YbMg₂Sb₂ (0001) (space group P3̄m1), outermost layer Mg, subsurface Sb by r2SCAN+rVV10 => perpendicular relaxation of the outermost magnesium atoms away from the slab's central plane -0.22 Å
Nb₃B₄ (001) (space group Immm), outermost layer Nb, subsurface B by r²SCAN => perpendicular relaxation of the outermost niobium atoms away from the slab's central plane -0.06 Å
ZrMoO₅ (001) (space group C2/c), outermost layer a half-occupied layer of Zr, subsurface O by r²SCAN => perpendicular relaxation of the outermost zirconium atoms away from the slab's central plane -1.65 Å
SrNiIn₄ (112) (space group Cmcm), outermost layer In, subsurface Ni by r²SCAN => perpendicular relaxation of the outermost indium atoms away from the slab's central plane 0.00 Å
GeAs2Se4 (space group R-3m), (10-17) surface, ending in Se over GeAs2Se2 by r2SCAN+rVV10 => perpendicular relaxation of the outermost selenium atoms away from the slab's central plane -0.16 Å
zircon scandium vanadate (100), outermost layer O, subsurface ScVO₂ by r²SCAN => perpendicular relaxation of the outermost oxygen atoms away from the slab's central plane -0.07 Å
ThTe (space group Pm-3m), (100) surface, ending in half a plane of Te over Th by r2SCAN+rVV10 => perpendicular relaxation of the outermost tellurium atoms away from the slab's central plane -0.08 Å
Y₃Co₂Ge₄ (100) (space group C2/m), outermost layer a half-occupied layer of Y, subsurface Ge by r²SCAN => perpendicular relaxation of the outermost yttrium atoms away from the slab's central plane -0.31 Å
Sr₂NiScPO₃ (001) (space group P4/nmm), outermost layer O, subsurface Sr by r²SCAN => perpendicular relaxation of the outermost oxygen atoms away from the slab's central plane -0.02 Å
Mg₂CdSe₃ (010) (space group Cc), outermost layer MgCdSe₂, subsurface Mg₂Se₂ by r2SCAN+rVV10 => perpendicular relaxation of the outermost selenium atoms away from the slab's central plane 0.16 Å, perpendicular relaxation of the outermost cadmium atoms away from the slab's central plane -0.49 Å, perpendicular relaxation of the outermost magnesium atoms away from the slab's central plane -0.44 Å
Zr₅NbC₅ (001) (space group C2/m), outermost layer a half-occupied layer of Zr, subsurface ZrC by r²SCAN => perpendicular relaxation of the outermost zirconium atoms away from the slab's central plane -0.19 Å
Ca₂ZrO₄ (110) (space group Pbam), outermost layer Ca, subsurface O by r²SCAN => perpendicular relaxation of the outermost calcium atoms away from the slab's central plane -0.28 Å
Ho3Pt (space group Pnma), (010) surface, ending in Ho over HoPt by r²SCAN => perpendicular relaxation of the outermost holmium atoms away from the slab's central plane -0.21 Å
GdMoO₄ (110) (space group I4₁/amd), outermost layer a half-occupied layer of O, subsurface a half-occupied layer of GdMo, a half-occupied layer of O and 2 O by r2SCAN+U => perpendicular relaxation of the outermost oxygen atoms away from the slab's central plane 0.06 Å
monoclinic silver(II) oxide (001), outermost layer O, subsurface 2 Ag by r²SCAN => perpendicular relaxation of the outermost oxygen atoms away from the slab's central plane -0.43 Å
2H-copper indium oxide (101̄2) (space group P6₃/mmc), outermost layer O, subsurface CuO by r²SCAN => perpendicular relaxation of the outermost oxygen atoms away from the slab's central plane -0.44 Å
Mg(BF₄)F (100) (space group C2/c), outermost layer F, subsurface MgBF₃ by r²SCAN => perpendicular relaxation of the outermost fluorine atoms away from the slab's central plane 0.00 Å
Sc3Au2Ga4 (space group C2/m), (010) surface, ending in Sc3Au2Ga4 over Sc3Au2Ga4 by r²SCAN => perpendicular relaxation of the outermost gallium atoms away from the slab's central plane 0.19 Å, perpendicular relaxation of the outermost gold atoms away from the slab's central plane -0.07 Å
ytterbium rhodium silicide (001) (space group I4/mmm), outermost layer a half-occupied layer of Yb, subsurface Si by r²SCAN => perpendicular relaxation of the outermost ytterbium atoms away from the slab's central plane -0.28 Å
MgGa₂SiAs₄ (102) (space group I4̄2m), outermost layer MgGa₂SiAs₄, subsurface MgGa₂SiAs₄ by r²SCAN => perpendicular relaxation of the outermost magnesium atoms away from the slab's central plane -0.29 Å, perpendicular relaxation of the outermost silicon atoms away from the slab's central plane -0.52 Å, perpendicular relaxation of the outermost gallium atoms away from the slab's central plane -0.50 Å
CaNi₃ (011̄2) (space group R3̄m), outermost layer 3 Ni, subsurface Ca by r²SCAN => perpendicular relaxation of the outermost nickel atoms away from the slab's central plane -0.16 Å
LaCuTeSe (112) (space group P2₁/c), outermost layer La₂CuTeSe, subsurface Se by r2SCAN+rVV10 => perpendicular relaxation of the outermost selenium atoms away from the slab's central plane 0.24 Å, perpendicular relaxation of the outermost copper atoms away from the slab's central plane -1.38 Å, perpendicular relaxation of the outermost tellurium atoms away from the slab's central plane -0.06 Å
CaCu2O4 (space group I41/a), (101) surface, ending in half a plane of Cu over Ca by r²SCAN => perpendicular relaxation of the outermost copper atoms away from the slab's central plane -0.33 Å
BaZnOS (space group Cmcm), (001) surface, ending in half a plane of BaZnS over O by r²SCAN => perpendicular relaxation of the outermost barium atoms away from the slab's central plane -0.30 Å, perpendicular relaxation of the outermost zinc atoms away from the slab's central plane -0.32 Å, perpendicular relaxation of the outermost sulfur atoms away from the slab's central plane 0.30 Å
HoCuIn (101̄0) (space group P6̄2m), outermost layer a half-occupied layer of HoCuIn, subsurface In by r²SCAN => perpendicular relaxation of the outermost copper atoms away from the slab's central plane -0.23 Å, perpendicular relaxation of the outermost holmium atoms away from the slab's central plane -0.27 Å, perpendicular relaxation of the outermost indium atoms away from the slab's central plane 0.12 Å
LiSiB₆ (010) (space group Cmce), outermost layer Li, subsurface Si by r²SCAN => perpendicular relaxation of the outermost lithium atoms away from the slab's central plane 0.03 Å
ordered CuGa₀.₅Al₁.₅ (100) (space group P4̄m2), outermost layer a half-occupied layer of CuGaAl, subsurface CuAl₂ by r²SCAN => perpendicular relaxation of the outermost copper atoms away from the slab's central plane -0.07 Å, perpendicular relaxation of the outermost gallium atoms away from the slab's central plane -0.20 Å, perpendicular relaxation of the outermost aluminum atoms away from the slab's central plane -0.15 Å
barium hydroxide iodide (001) (space group Pnma), outermost layer I, subsurface H by r2SCAN+rVV10 => perpendicular relaxation of the outermost iodine atoms away from the slab's central plane -0.02 Å
Ho₂FeC₄ (011) (space group Ibam), outermost layer C, subsurface HoC by r²SCAN => perpendicular relaxation of the outermost carbon atoms away from the slab's central plane -0.20 Å
TTCP (tetracalcium phosphate), (001) slab, outermost layer a half-occupied layer of Ca₂O₆, subsurface O by r²SCAN => perpendicular relaxation of the outermost calcium atoms away from the slab's central plane 0.04 Å
rubidium calcium bromide (010) (space group Pnma), outermost layer a half-occupied layer of RbBr, subsurface Br by r2SCAN+rVV10 => perpendicular relaxation of the outermost rubidium atoms away from the slab's central plane -0.23 Å, perpendicular relaxation of the outermost bromine atoms away from the slab's central plane 0.09 Å
Ba3Lu4O9 (space group R32), (0001) surface, ending in Lu over 3 O by r²SCAN => perpendicular relaxation of the outermost lutetium atoms away from the slab's central plane -0.38 Å